First-principles data

r²SCAN+U run on rhombohedral CrMoF6 [R-3, no. 148], for T = 300 K finished: frequency at 50% cumulative lattice thermal conductivity = 66 cm⁻¹, frequency at 90% cumulative lattice thermal conductivity = 180 cm⁻¹